Simulation summary

Formula; Space group; Method; Result
Mn3STe2; P3m1; MACE-MPA-0 (machine-learned potential); volume of the conventional unit cell (12 atoms) 354.6 Å³
orthorhombic InAl3P3As; Pmm2; PBE; "cell volume 182.3 Å³; number of formula units Z 1"
LaPdGeO; P4/nmm; r2SCAN; "unit cell volume 151.4 Å³; number of atoms in the cell 8; volume per atom 18.93 Å³"
trigonal TaSiC2; P3m1; SevenNet-l3i5 (machine-learned potential); "volume of the conventional unit cell 98.14 Å³; number of formula units Z 2; volume per atom 12.27 Å³"
rhombohedral HfSiC2; R3m; PBEsol; "volume of the unit cell (hexagonal axes) 156.5 Å³; number of atoms in the cell 12"
MgRhZn4; Pmma; r2SCAN; "volume of the unit cell 182.0 Å³; number of atoms in the cell 12"
Nb2InC MAX phase; P6_3/mmc; PBEsol; unit-cell volume (Z = 2) 123.9 Å³
SnSSe; Pm; r2SCAN+rVV10; "unit cell volume 296.6 Å³; number of atoms in the cell 12; volume per atom 24.72 Å³"
Sc5Mg2RhPt2; P4/mbm; r2SCAN; "unit cell volume 413.4 Å³; number of atoms in the cell 20"
C1b MnRhSb; -; r2SCAN+rVV10; unit cell volume (Z = 4) 224.5 Å³
rhombohedral BaBiO3; -; PBEsol; "conventional cell volume (hexagonal axes) 491.8 Å³; number of formula units Z 6"
hexagonal ZnBe2Te3; P6_1; r2SCAN+rVV10; unit-cell volume (Z = 6) 870.5 Å³